When SrCaCu2O4 (P4/mmm) is calculated with r²SCAN+rVV10, the unit cell volume (8 atoms) is 97.76 Å³.
When RuAl (#187) is calculated with DFT (LDA), the unit cell volume (Z = 1) is 26.86 Å³ and the volume per atom is 13.43 Å³.
When ordered BaTe₀.₇₅Se₀.₂₅ (#221) is calculated with MACE-MPA-0 (machine-learned potential), the unit cell volume (8 atoms) is 341.4 Å³.
We ran vdW-DF3-opt1 on Au5NiBi (P4/mmm) and found that its unit cell volume (Z = 1) is 133.5 Å³ and its volume per atom is 19.07 Å³.
We ran DFT-PBEsol on NaMnH₄ (#65) and found that its unit cell volume is 117.6 Å³ and its number of atoms in the cell is 12.
We ran DFT (LDA) on Sn₅Ge₄C₃ (#8) and found that its unit cell volume (24 atoms) is 470.4 Å³.
We ran DFT-r2SCAN on TaW (Cmmm) and found that its unit cell volume (Z = 2) is 67.13 Å³ and its volume per atom is 16.78 Å³.
We ran DFT-r2SCAN on Li₂Ti₃ReSi₃ (#38) and found that its unit cell volume is 258.7 Å³, its number of atoms in the cell is 18 and its volume per atom is 14.37 Å³.
We ran DFT-r2SCAN on Ti₇Ru₉Sn₄ (#82) and found that its unit cell volume is 614.4 Å³, its number of atoms in the cell is 40 and its volume per atom is 15.36 Å³.
We ran DFT-PBE on rocksalt KI and found that its unit cell volume is 370.5 Å³ and its number of atoms in the cell is 8.
We ran optPBE-vdW on Y₆Pd₄MgGa (#139) and found that its unit cell volume is 548.6 Å³ and its number of atoms in the cell is 24.
We ran DFT-r2SCAN on Ca₂LuRuO₆ (#14) and found that its unit cell volume is 248.6 Å³ and its number of atoms in the cell is 20.
We ran DFT-r2SCAN on 2H-CuGaO₂ (#194) and found that its unit cell volume (8 atoms) is 87.12 Å³.
We ran DFT-r2SCAN on CuAuSi₂ (#10) and found that its unit cell volume (Z = 1) is 68.80 Å³.
When HfSn2SiO8 (Immm) is calculated with DFT-PBEsol, the unit cell volume (24 atoms) is 268.3 Å³.
We ran DFT-r2SCAN on SrCu₂O₂ (#69) and found that its unit cell volume (20 atoms) is 269.0 Å³ and its volume per atom is 13.45 Å³.